First-principles data

Calculations on defect stannite ZnGa2Se4 (space group I-42m) (at 300 K) with r²SCAN yield an intragranular κ_lat along the a axis (grain size 100 nm) of 5.3 W/m·K, a lattice contribution to the thermal conductivity along b within one grain of size 100 nm of 5.3 W/m·K and a lattice thermal conductivity along the c axis within a single 100 nm grain of 3.8 W/m·K.

With r²SCAN, we obtain for KBiP2S6 (space group No. 4) (at T = 300 K) an intragranular κ_lat along the a axis (grain size 100 nm) of 0.50 W/m·K, a lattice contribution to the thermal conductivity along b within one grain of size 100 nm of 0.46 W/m·K and a lattice thermal conductivity along the c axis within a single 100 nm grain of 0.34 W/m·K.